1. MnTi3O8 (space group P63mc): r²SCAN+U cell volume V 263.8 Å³, number of formula units Z 2
2. lead germanide (PbGe$_3$) (space group #156): SevenNet-l3i5 (machine-learned potential) cell volume V (4 atoms) 114.0 Å³
3. thallium mercury gallium telluride (Tl$_2$HgGaTe$_5$) (space group #44): r²SCAN+rVV10 unit cell volume 595.8 Å³, number of formula units Z 2
4. cadmium aluminum gallium sulfide (CdAlGaS$_4$) (space group #82): DFT-PBEsol volume of the unit cell 309.1 Å³, number of atoms in the cell 14
5. Si$_5$C$_3$ (space group #121): DFT-r2SCAN cell volume V (16 atoms) 198.8 Å³
6. cesium copper oxide (Cs$_3$CuO$_3$) (space group #2): r²SCAN+U unit cell volume 318.5 Å³, number of atoms in the cell 14, volume per atom 22.75 Å³
7. Ti2GaN (space group P63/mmc): MS-B86bl conventional cell volume (Z = 2) 103.7 Å³
8. RbICl (space group #2): DFT-PBE cell volume 1171 Å³, number of atoms in the cell 18
9. FeCoPdNi (space group Pmmm): DFT-PBEsol unit cell volume 47.07 Å³, number of formula units Z 1
10. LaScN2 (space group R-3m): DFT-HSE06 unit-cell volume (hexagonal axes, Z = 3) 176.3 Å³
11. Er2Fe6Co6P7 (space group P-6): DFT-PBE unit cell volume (21 atoms) 250.3 Å³, volume per atom 11.92 Å³
12. scandium nickel aluminum germanide (Sc$_2$NiAl$_4$Ge$_2$) (space group #139): DFT-r2SCAN unit cell volume 303.5 Å³, number of atoms in the cell 18
13. Ti$_3$O$_5$(OH)$_2$ (space group #8): DFT-HSE06 cell volume 543.8 Å³, number of atoms in the cell 48
14. Al$_3$NPAs (space group #44): LAK cell volume V (12 atoms) 208.8 Å³, volume per atom 17.40 Å³
15. BaGe$_4$O$_9$ (space group #150): DFT-r2SCAN unit cell volume (42 atoms) 559.0 Å³
16. TiNi4Cu (space group F-43m): DFT-PBEsol cell volume V (Z = 4) 275.7 Å³
17. Pb$_2$CGe (space group #160): DFT-PBEsol conventional cell volume (hexagonal axes) 591.9 Å³, number of atoms in the cell 24, volume per atom 24.66 Å³
18. Cd$_3$SnAs$_2$Te$_2$ (space group #26): r²SCAN+rVV10 unit-cell volume (16 atoms) 505.4 Å³
19. sodium beryllium niobium oxide (NaBe$_4$NbO$_7$) (space group #186): DFT-r2SCAN cell volume V 228.8 Å³, number of atoms in the cell 26, volume per atom 8.800 Å³
20. cesium manganese iron sulfide (CsMnFeS$_3$) (space group #20): DFT-r2SCAN unit cell volume (24 atoms) 645.8 Å³
21. potassium lutetium beryllium selenide (KLuBeSe$_3$) (space group #63): r²SCAN+rVV10 unit cell volume (Z = 4) 596.2 Å³, volume per atom 24.84 Å³
22. palladium platinum nickel silicide (PdPt$_2$NiSi$_4$) (space group #6): DFT-PBEsol unit-cell volume (8 atoms) 112.5 Å³, volume per atom 14.06 Å³
23. aluminum scandium nitride (AlSc$_4$N$_5$) (space group #166): DFT-PBEsol cell volume (hexagonal axes) 318.6 Å³, number of formula units Z 3, volume per atom 10.62 Å³
24. Mg$_5$ZnS$_5$Se (space group #146): DFT-HSE06 cell volume (hexagonal axes) 817.4 Å³, number of atoms in the cell 36